hexagonal YbPd2Al3 [P6/mmm, hexagonal], aluminum diffusing interstitially, path: the easiest that leads in all three directions by r2SCAN on a learned potential's paths => migration barrier in all three directions 1.13 eV
rutile magnesium fluoride, vacancy-mediated magnesium self-diffusion, ion charge: 2, path: the easiest that leads in all three directions by r2SCAN on a learned potential's paths => migration barrier in all three directions 1.25 eV
tetragonal LaRh2Zn2B [P4/mmm, tetragonal], rhodium diffusing interstitially, path: the easiest that leads in all three directions by r2SCAN on a learned potential's paths => migration barrier in all three directions 1.84 eV